Simulation summary

We ran r2SCAN+rVV10 on amorphous Si60B27N13 at 2.103 g/cm³ (remark: a learned potential made the glass) and found that its pressure (p) is -4.1 GPa.

When amorphous silicon-boron-carbon (19 at.% Si, 38 at.% B and 43 at.% C, 2.527 g/cm3) is calculated with r2SCAN+rVV10 (remark: a learned potential made the glass), the pressure (p) is -6.2 GPa.

When amorphous silicon-carbon-nitrogen (49 at.% Si, 40 at.% C and 11 at.% N, 2.800 g/cm3) is calculated with r2SCAN+rVV10 (remark: a learned potential made the glass), the pressure (p) is -8.6 GPa.

When a-C:H (17 at.% H, 1.867 g/cm3) is calculated with r2SCAN+rVV10 (remark: a learned potential made the glass), the pressure (p) is -0.2 GPa.